Formula; Symmetry; Case; Theory; Result
chalcopyrite magnesium germanium diphosphide; -; electrons in the conduction band; PBEsol on HSE06 bands with spin–orbit coupling; "μ_drift (300 K) 480 cm² V⁻¹ s⁻¹; density-of-states-weighted mobility at 300 K 110 cm² V⁻¹ s⁻¹; carrier diffusion coefficient at 300 K 12 cm²/s; transport lifetime τ_tr at 300 K 100 fs; acoustic-mode share of the electrical resistance to the nearest 5 per cent 15; conductivity mass (300 K) 0.38 m_0"
cubic Al8SbAs7; F-43m, cubic; mobile holes (h⁺); PBEsol on HSE06 bands with spin–orbit coupling; "μ_drift (300 K) 230 cm² V⁻¹ s⁻¹; density-of-states-weighted mobility at 300 K 160 cm² V⁻¹ s⁻¹; carrier diffusion coefficient at 300 K 5.9 cm²/s; transport lifetime τ_tr at 300 K 67 fs; acoustic-mode share of the electrical resistance to the nearest 5 per cent 20; conductivity mass (300 K) 0.51 m_0"
chalcopyrite copper gallium disulfide; -; electrons in the conduction band; PBEsol on HSE06 bands; "μ_drift (300 K) 890 cm² V⁻¹ s⁻¹; density-of-states-weighted mobility at 300 K 78 cm² V⁻¹ s⁻¹; carrier diffusion coefficient at 300 K 23 cm²/s; transport lifetime τ_tr at 300 K 110 fs; acoustic-mode share of the electrical resistance to the nearest 5 per cent 0.00; conductivity mass (300 K) 0.21 m_0"
orthorhombic disilicon dinitride oxide; Cmc2_1, orthorhombic; electrons in the conduction band; PBEsol on HSE06 bands; "carrier drift mobility in the a direction at 300 K 320 cm² V⁻¹ s⁻¹; drift mobility along the b axis at 300 K 260 cm² V⁻¹ s⁻¹; drift mobility along the c axis at 300 K 250 cm² V⁻¹ s⁻¹"